Computed values

r2SCAN gives BaCu₂Mg₂ (I4/mmm, #139) a unit cell volume (Z = 2) of 235.8 Å³.